Simulation summary

Au2NbVS4 [P-6m2, hexagonal] / DFT (r2SCAN) / bulk modulus B0: 98 GPa
Y4Pd2ZnGa [R-3m, rhombohedral] / DFT-PBEsol / bulk modulus B0: 85 GPa